Calculated properties

PET-MAD-S 1.6 (machine-learned potential) run on Sc6In2N (Fm-3m, No. 225) finished: unit cell volume = 726.7 Å³, number of atoms in the cell = 36
PET-OMat-S (machine-learned potential) run on AlTa5C6 (P-3m1, No. 164) finished: unit cell volume (Z = 1) = 132.4 Å³
HSE06 run on MgHgSe2 (P-4m2, No. 115) finished: unit cell volume = 111.4 Å³, number of formula units Z = 1
r2SCAN run on PuZrB4 (P6/mmm, No. 191) finished: unit cell volume = 66.54 Å³, number of formula units Z = 1
SevenNet-l3i5+D3(BJ) (machine-learned potential) run on Zn2Sc3AlO8 (R-3m, No. 166) finished: unit cell volume (hexagonal axes) = 476.7 Å³, number of formula units Z = 3, volume per atom = 11.35 Å³
PBEsol run on Fe7Sn (I4/mmm) finished: unit cell volume (Z = 2) = 192.6 Å³
r2SCAN+D4 run on ArAs2 (P63/mmc) finished: unit cell volume (Z = 2) = 182.3 Å³, volume per atom = 30.39 Å³
r2SCAN run on HfZrSn (P4/nmm, No. 129) finished: unit cell volume = 136.1 Å³, number of atoms in the cell = 6
r2SCAN0 run on fluorite-type YH2 finished: unit cell volume (Z = 4) = 139.9 Å³
LDA run on Zn2NiSi (P6_3/mmc, No. 194) finished: unit cell volume = 101.1 Å³, number of formula units Z = 2, volume per atom = 12.64 Å³
MACE-MPA-0 (machine-learned potential) run on Zr2GeSi3N8 (Pm, No. 6) finished: unit cell volume = 174.9 Å³, number of atoms in the cell = 14
r2SCAN+U run on NiMnPo2O6 (R3, No. 146) finished: unit cell volume (hexagonal axes, 30 atoms) = 396.9 Å³